Calculated properties

With r²SCAN, we obtain for Zr2Cu4Si3Ge [Amm2] a cell volume (20 atoms) of 290.6 Å³.
With Tersoff (force field), we obtain for SiGe [R3] (remark: doubtful: it relaxed to a cell whose proportions differ from the given one's by over 8%) a cell volume (hexagonal axes, 24 atoms) of 462.9 Å³.
With rSCAN, we obtain for In3AlP2Sb2 [Pmm2] a cell volume of 229.3 Å³, a number of formula units Z of 1 and a volume per atom of 28.66 Å³.
Calculations on Cd5SeTe4 [Imm2] with HSE yield a cell volume of 679.6 Å³ and a number of formula units Z of 2.
With GGA-PBE, we obtain for Ca4Ni4Ge3 [Cmcm] a cell volume (Z = 4) of 861.1 Å³.
With r²SCAN, we obtain for TaO [Fm-3m] a cell volume of 88.96 Å³, a number of atoms in the cell of 8 and a volume per atom of 11.12 Å³.
Calculations on Co2MnFe [P4/mmm] with r²SCAN yield a cell volume (4 atoms) of 45.95 Å³.
Calculations on Sn2GeTe3 [P-3m1] with PET-OMat-S (machine-learned potential) yield a cell volume of 185.0 Å³ and a number of formula units Z of 1.
With rVV10, we obtain for KOsOCl4 [C2/m] a cell volume (14 atoms) of 310.7 Å³.
With vdW-DF2, we obtain for bcc V a cell volume (2 atoms) of 28.18 Å³.
With HSEsol, we obtain for tetragonal YPO4 a cell volume (24 atoms) of 280.3 Å³.
With r²SCAN, we obtain for LaPdAl2Ge [C2] a cell volume of 196.6 Å³, a number of formula units Z of 2 and a volume per atom of 19.66 Å³.
Calculations on TaAs3 [C2/m] with r²SCAN yield a cell volume (16 atoms) of 300.5 Å³.
Calculations on Ba2V3O9 [P21] with HSE yield a cell volume of 422.7 Å³ and a number of atoms in the cell of 28.
Calculations on Ta2TiSi3C6 [P3m1] with r²SCAN yield a cell volume of 144.7 Å³ and a number of formula units Z of 1.
Calculations on KAgSc2Se4 [Imma] with r²SCAN yield a cell volume of 762.2 Å³ and a number of formula units Z of 4.
With PET-OMat-S (machine-learned potential), we obtain for Zn4InGaO7 [P63/mmc] a cell volume (26 atoms) of 320.4 Å³ and a volume per atom of 12.32 Å³.
With r²SCAN+rVV10, we obtain for CdZn4Se3Te2 [Cm] a cell volume of 513.4 Å³, a number of atoms in the cell of 20 and a volume per atom of 25.67 Å³.
Calculations on LuNi2B2C [I4/mmm] with DFT-LDA yield a cell volume (12 atoms) of 120.2 Å³ and a volume per atom of 10.01 Å³.
With SevenNet-0 (machine-learned potential), we obtain for AlGa3N4 [Pmm2] a cell volume of 91.57 Å³ and a number of atoms in the cell of 8.
With GGA-PBEsol, we obtain for Ni2AuIn2 [P3m1] a cell volume of 82.95 Å³ and a number of formula units Z of 1.
Calculations on AcTeF [P6_3/mmc] with r²SCAN+rVV10 yield a cell volume of 157.3 Å³ and a number of atoms in the cell of 6.
With r²SCAN+U, we obtain for BaNiF4 [Cmc2_1] a cell volume (Z = 4) of 350.2 Å³.
With PET-MAD-S 1.6 (machine-learned potential), we obtain for CuAgCl2 [P4/mmm] a cell volume (4 atoms) of 76.45 Å³ and a volume per atom of 19.11 Å³.
With PET-OMat-S (machine-learned potential), we obtain for Au4PbSiP2As2 [Amm2] a cell volume (20 atoms) of 429.7 Å³.
Calculations on antiperovskite Mn3ZnN with r²SCAN yield a cell volume of 61.30 Å³, a number of formula units Z of 1 and a volume per atom of 12.26 Å³.
Calculations on ZrSi2O6 [C222] with PET-OMAD-S (machine-learned potential) yield a cell volume of 308.1 Å³ and a number of atoms in the cell of 18.
With HSE, we obtain for tetragonal YNbO4 a cell volume of 294.9 Å³ and a number of atoms in the cell of 24.
With PET-OMat-S+D3(BJ) (machine-learned potential), we obtain for w-BAs a cell volume of 54.56 Å³, a number of formula units Z of 2 and a volume per atom of 13.64 Å³.
With r²SCAN, we obtain for Ba2RhSn6 [P-3m1] a cell volume (9 atoms) of 255.6 Å³ and a volume per atom of 28.40 Å³.
Calculations on Co3Fe [Pm-3m] with GGA-PBEsol yield a cell volume (Z = 1) of 42.26 Å³.
Calculations on PdNi6CuIn4 [Pmm2] with GGA-PBE yield a cell volume (Z = 1) of 198.1 Å³.